Simulation summary

Fluorine replacing oxygen (FO) in Hf$_3$GeO$_8$ (space group I$\bar{4}$2m) (8i site, fractional coordinates 0.2, 0.2, 0.16, growth regime where this defect forms most readily) was studied in r2SCAN with HSE06 band edges (remark: further charges may be stable), where its formation energy with Fermi level in mid gap equals 0.30 eV.